Calculated properties

compound & symmetry & method & result \\
\hline
rhombohedral elemental antimony & - & HSE06+D3(BJ) & unit-cell volume (hexagonal axes, 6 atoms) 170.8 Å³; volume per atom 28.46 Å³ \\
Cd2HfGeO6 & R3 & DFT (PBEsol) & unit-cell volume (hexagonal axes, 30 atoms) 343.6 Å³; volume per atom 11.45 Å³ \\
high quartz (silicon(IV) oxide) & - & PET-OMat-S (machine-learned potential) & unit-cell volume (Z = 3) 126.2 Å³ \\
Zr8Ge7OsO32 & C2 & PBE0 & unit-cell volume (96 atoms) 1007 Å³ \\
Fe2P-type barium diiodide & - & MACE-MPA-0+D3(BJ) (machine-learned potential) & unit-cell volume 369.8 Å³; number of formula units Z 3; volume per atom 41.08 Å³ \\
AuAsO4 & I-4 & r2SCAN meta-GGA & unit-cell volume 163.5 Å³; number of atoms in the cell 12 \\
TaNbV2O10 & Pm & CHGNet 0.3.0 (machine-learned potential) & unit-cell volume 190.1 Å³; number of formula units Z 1 \\
Ta3Te5 & C2/m & r2SCAN+rVV10 & unit-cell volume 852.5 Å³; number of atoms in the cell 32; volume per atom 26.64 Å³ \\
BaAg3Sb2 & C2/m & PET-OMAD-S (machine-learned potential) & unit-cell volume 597.6 Å³; number of atoms in the cell 24 \\
Tl2AlGaS4 & I-42m & DFT (PBEsol) & unit-cell volume 384.3 Å³; number of atoms in the cell 16 \\
NaInS2 & R-3m & DFT-LDA & unit-cell volume (hexagonal axes) 239.9 Å³; number of atoms in the cell 12 \\
Pb2SnSe2Te & P-3m1 & TM & unit-cell volume 177.6 Å³; number of atoms in the cell 6 \\
KSn2Br5 & I4/mcm & DFT (PBE) & unit-cell volume 1077 Å³; number of atoms in the cell 32 \\
Y2MgS3 & P-3m1 & r2SCAN meta-GGA & unit-cell volume (6 atoms) 120.7 Å³; volume per atom 20.11 Å³ \\
MoPt & P-6m2 & r2SCAN meta-GGA & unit-cell volume 30.47 Å³; number of atoms in the cell 2; volume per atom 15.24 Å³ \\
MgCrF4 & Cmmm & MACE-MPA-0 (machine-learned potential) & unit-cell volume 150.7 Å³; number of formula units Z 2 \\